Calculated properties

1. orthorhombic InGa3SbAs3 (space group Amm2), P = 2 GPa: DFT-r2SCAN lowest ω_opt(Γ) (< 0 if imaginary) 46.32 1/cm
2. tetragonal PtNi2Cu2Al5 (space group P4mm): DFT-HSE06 lowest ω_opt(Γ) (< 0 if imaginary) 61.13 1/cm